crystal, symmetry, functional, result
Fm-3m RaF2(111) on R-3m SnSb2Te4(0001), -, r2SCAN+rVV10 with HSE06 band edges, valence offset (film less substrate) -4.14 eV; conduction offset (film less substrate) 3.45 eV
Ba3TiO5, P4/ncc, HSE, calculated band gap 4.34 eV